Computed values

[r²SCAN] NaBaP3O9 (P212121), at 300 K: cubic forces at classical thermal displacements percent of harmonic = 14
[r²SCAN] Sn2Zn2As3N (C2, no. 5), T = 600 K: cubic forces at classical thermal displacements percent of harmonic = 26, four phonon percent of heat carrying phonons scattering = 13, tunnelling percent of conductivity = 3